{"formula": "CuNbS3", "sg": "Pnma", "case": "N on S's site, site 4c at 0.28 0.25 0.4", "xc": "r2SCAN with HSE06 band edges", "remark": "further charges may be stable", "transition level above valence band (+1/-1) [eV]": 0.10, "transition level below conduction band (+1/-1) [eV]": 0.91}
{"formula": "Ca₆Bi₃P", "sg": "C2/m", "xc": "r2SCAN+rVV10 shifted to the HSE06 gap", "calculated onset above band gap [eV]": 0.09, "onset of direct absorption at 10 per μm [eV]": 1.87, "direct absorption at 589 nm [per μm]": 15, "efficiency of an ideal solar cell 0.5 μm thick by direct absorption [%]": 30.3}
{"formula": "K₃Nd₃US₈", "sg": "R3̄m", "xc": "HSE06", "remark": "4f levels left out", "calculated least direct gap [eV]": 2.59}
{"formula": "CsOH·3H₂O", "sg": "P2₁/c", "case": "(100) facet, outermost layer Cs, subsurface O, from the bulk band edges", "xc": "r2SCAN+rVV10", "surface ionization energy [eV]": 5.78}